Within r2SCAN, Y6Mg23Sn (Fm-3m) is found to have a plasma frequency of 2.49 eV, a rms Fermi velocity of 3.20 ×10⁵ m/s and a resistivity times mean free path of 29.3 ×10⁻¹⁶ Ω m².
Within r2SCAN+rVV10, C14H11NO2S (P-1) is found to have a quadrupole coupling size (S) of 6.35 MHz and a highest NQR line (S) of 3.20 MHz.
Hf₅Ru (P4/mmm) (lattice parameters set to Nb₅Ru values) was studied in PBEsol+DMFT, where its largest lasting moment of a d shell in the paramagnet equals 0.104 μB, its largest instantaneous moment of a d shell equals 1.470 μB and its mass enhancement of the quasiparticles equals 1.020.
Within r2SCAN+rVV10 with HSE06 band edges, a film of orthorhombic LiC(112) on fluorite-type RaF₂(111) is found to have a valence offset (film less substrate) of 2.49 eV and a conduction offset (film less substrate) of -0.665 eV.
Within r2SCAN+rVV10, Mg2RhBi5 (Cmcm) is found to have a nearest neighbours (Rh–Bi) of 2.71 Å, a nearest neighbours (Mg–Rh) of 2.78 Å and a nearest neighbours (Bi–Bi) of 3.08 Å.
PrCo2Ge2 (I4/mmm) was studied in r2SCAN (remark: 4f moments left out), where its log moment slope with log volume equals 2.35 and its hydrostatic bulk modulus equals 110 GPa.
Within r2SCAN+rVV10, hexagonal TiB₂(0001) on top of orthorhombic YFeO₃(110) (remark: this method failed a lab check: work of separation) is found to have a work of separation of 3.77 J/m².
Within r2SCAN with HSE06 band edges, Nd substituting for Y in YZnAsO (P4/nmm) (in the growth limit that most favours this defect) is found to have a formation energy with Fermi level in mid gap of 0.03 eV.
Ti₄Fe₆CoAl (P3̄m1) was studied in r2SCAN, where its largest atomic moment equals 2.38 μB, its magnetisation equals 0.73 T and its size of the spin polarisation at Fermi level equals 3 %.
Within r2SCAN, Nb2O(PO4)2 (Cmce) is found to have a mean Bader basin volume (Nb) of 10.2 Å³, a mean Bader basin volume (P) of 2.8 Å³ and a mean Bader basin volume (O) of 15.0 Å³.
Within r2SCAN, ordered Hf₀.₅Ti₁.₅N (C2/m) is found to have a states at Fermi level with spin-orbit coupling of 0.66 per eV per atom and a cohesive energy with spin-orbit coupling of 6.25 eV/atom.
hcp Cd (-0.75% uniaxial deformation along [112̄0]) was studied in r2SCAN, where its lowest optical phonon at the zone centre (negative if imaginary) equals 34.37 cm⁻¹.
LaPt3In2 (Pnma) was studied in r2SCAN, where its electrons per atom (filled shells, In 5s) equals 1.1, its band centre from the Fermi level (filled shells, In 5s) equals -6.37 eV, its electrons per atom (filled shells, In 5p) equals 2.0 and its band centre from the Fermi level (filled shells, In 5p) equals -3.66 eV.
Within r2SCAN, K₂NdP₅O₁₅ (Cc) is found to have a mean Bader charge (K) of 0.90 e, a mean Bader charge (Nd) of 2.43 e, a mean Bader charge (P) of 3.87 e and a mean Bader charge (O) of -1.57 e.
Ca₂SF₂ (P3̄m1) was studied in r2SCAN, where its r2SCAN gap without the coupling equals 4.04 eV.
Within r2SCAN, ZrPd₉Bi₂ (P4/mmm) is found to have an interband ε2 (3 eV) of 15 and an interband ε2 (5 eV) of 7.3.
YPt₂B₂C (I4/mmm) was studied in WC, where its computed band gap equals 0.00 eV. When YPt2B2C (I4/mmm) is measured, the band gap is 0 eV (LuNi2B2C type, a metal, no gap).
CuZnAuSiTe₄ (I4̄) (temperature: 300, bands: hse06, carriers: electrons, doping: 19) was studied in phonons at Γ and the response to a field (r2SCAN), where its static permittivity, as AMSET was given it equals 15.1 and its polar phonon's effective energy equals 15 meV.
SC16 GaAs (Pa3̄) was studied in r2SCAN, with independent particles, where its film's extinction coefficient k at 193 nm equals 2.67, its film's refractive index n at 193 nm equals 1.21 and its thickness for an optical density of 3 at 193 nm equals 41 nm.
Within r2SCAN+rVV10 shifted to the HSE06 gap, USbSe4 (C2/m) is found to have a refractive index at 589 nm (nearly perpendicular to the bc plane) of 3.12, a refractive index at 589 nm (at 7° from b) of 4.20 and a refractive index at 589 nm (at 9° from c) of 4.33.
AuCl (I41/amd) was studied in HSE06 + SOC, where its undoped conductivity over relaxation time (900 K) equals 5.7e-05 ×10¹⁸ per Ω m s.
Within r2SCAN, Cd2Ru2O7 (Fd-3m) is found to have a mean phonon frequency (Cd) of 115 cm-1, a mean phonon frequency (Ru) of 255 cm-1 and a mean phonon frequency (O) of 410 cm-1.
BaMgAg₂In (I4̄m2) was studied in r2SCAN, where its states at the Fermi level equals 0.54 per eV per atom.
Within r2SCAN+rVV10, antiperovskite Nd₃PbN (Pm3̄m) is found to have a colour CIELAB (L*) of 72, a colour CIELAB (a*) of 3, a colour CIELAB (b*) of 0.00 and a colour CIELAB (C*) of 3.